First-principles data

Sr<sub>3</sub>Co<sub>2</sub>O<sub>4</sub>Cl<sub>2</sub> (I4/mmm), (101) facet, 11.4 Å film / MACE-MPA-0 (machine-learned potential) / surface formation energy: 0.69 J/m2
(HI)(I<sub>2</sub>) (P2<sub>1</sub>/c), (10-2) facet / r2SCAN+rVV10 / surface formation energy: 0.10 J/m2
ZrNb<sub>2</sub>CN<sub>2</sub> (P-3m1), (10-10) facet, 5.5 Å film / TM (remark: doubtful: it includes the strain energy of another functional's geometry) / surface formation energy: 2.76 J/m2
Y<sub>3</sub>Ni<sub>2</sub>Si<sub>2</sub> (Immm), (010) facet, 4.1 Å film / r2SCAN / surface formation energy: 1.49 J/m2
NiGeO<sub>3</sub> (C2/c), (11-1) facet / r2SCAN+U / surface formation energy: 1.25 J/m2
Sc<sub>2</sub>WC<sub>3</sub> (C2/m), (10-1) facet / r2SCAN / surface formation energy: 1.32 J/m2
MgZr<sub>4</sub>Cu (P4/mmm), (110) facet, 8.8 Å film / HSE06 (remark: doubtful: it includes the strain energy of another functional's geometry) / surface formation energy: 1.68 J/m2
NaAlH4 (I41/a), (114) surface / r2SCAN / surface formation energy: 0.25 J/m2
V<sub>4</sub>MoSb<sub>4</sub> (I4/m), (100) facet, Sb-terminated, with V beneath / r2SCAN / surface formation energy: 0.74 J/m2
Au<sub>3</sub>Pb<sub>2</sub> (Fdd2), (151) facet / r2SCAN+rVV10 / surface formation energy: 0.81 J/m2
BaAuBiSe<sub>3</sub> (P2<sub>1</sub>/m), (010) facet, 6.4 Å film / HSE06 (remark: doubtful: it includes the strain energy of another functional's geometry) / surface formation energy: 0.43 J/m2
Pr<sub>2</sub>AuP<sub>3</sub> (Pnma), (015) facet / r2SCAN / surface formation energy: 0.94 J/m2
MgAlH<sub>5</sub> (C222<sub>1</sub>), (010) facet / r2SCAN / surface formation energy: 0.60 J/m2
Ta<sub>11</sub>Ru (Immm), (001) facet, 6.9 Å film / PBEsol / surface formation energy: 2.83 J/m2
LaAu<sub>4</sub> (I4/mmm), (001) facet, 4.8 Å film / r2SCAN / surface formation energy: 0.88 J/m2
PtB (R-3m), (10-11) surface, ending in Pt over B / r2SCAN / surface formation energy: 1.89 J/m2
Ag<sub>2</sub>GeS<sub>3</sub> (Cc), (110) facet / r2SCAN / surface formation energy: 0.29 J/m2
VTc (Pm-3m), (110) facet, VTc-terminated, with VTc beneath / r2SCAN / surface formation energy: 3.22 J/m2
MnFeGe (P-3m1), (01-12) facet / r2SCAN / surface formation energy: 1.34 J/m2
LiYCu<sub>2</sub>P<sub>2</sub> (P-3m1), (10-10) facet, terminated by half a plane of LiY, with CuP beneath / r2SCAN / surface formation energy: 1.32 J/m2
C22H18CuLu2N2O18 (P-1), (01-1) surface, ending in H (out of CH) over 3 H (out of CH4), C, CH (out of CH4), C (out of CH) and H / r2SCAN+rVV10 / surface formation energy: 0.15 J/m2
Cs<sub>2</sub>PdAs<sub>2</sub> (Cmcm), (010) facet / r2SCAN+rVV10 / surface formation energy: 0.27 J/m2
SrGa<sub>2</sub>Te<sub>2</sub>Se<sub>2</sub> (Cccm), (001) facet / r2SCAN / surface formation energy: 0.34 J/m2
Zr<sub>3</sub>GeO (Cmcm), (132) facet / r2SCAN / surface formation energy: 1.78 J/m2
VRh<sub>8</sub> (I4/mmm), (411) facet / r2SCAN / surface formation energy: 2.49 J/m2
ZnGa2S4 (Imma), (011) surface / r2SCAN (remark: may be polar) / surface formation energy: 0.80 J/m2
Ta<sub>5</sub>Sb<sub>4</sub> (I4/m), (100) facet, Sb-terminated, with Ta beneath / r2SCAN / surface formation energy: 1.10 J/m2
MnP-type platinum monogermanide (Pnma), (011) facet, Ge-terminated, with Pt beneath / r2SCAN / surface formation energy: 0.95 J/m2
Sr<sub>5</sub>FeMo<sub>4</sub>O<sub>15</sub> (C2/m), (11-1) facet / r2SCAN / surface formation energy: 1.29 J/m2
NbPd5Ag2 (I4/mmm), (001) surface / r2SCAN / surface formation energy: 1.14 J/m2
Nb<sub>4</sub>Ru (C2/m), (001) facet, 8.5 Å film / r2SCAN+SOC (remark: doubtful: it includes the strain energy of another functional's geometry) / surface formation energy: 2.59 J/m2
A15 Mo3Ga (Pm-3n), (100) surface / r2SCAN / surface formation energy: 2.79 J/m2